Task: estimate the r2SCAN result for WMo2Pt (space group P4/mmm).
Answer: lowest zone-center optical phonon frequency (negative if imaginary) 124.2 1/cm